Calculated properties

Task: estimate the r2SCAN result for Sn₄Zr₃Sb₂ (C2, No. 5).
Answer: product of resistivity and electron mean free path along the least favourable axis 27.4 ×10⁻¹⁶ Ω m²

Q: What does HISS give for a neutral vacancy on the Ca sublattice in Ir₃Ti₂Ca (P4/mmm, No. 123) (54-atom cell)?
A: The DOS within ~0.4 eV of EF is 0.348 states/eV per atom.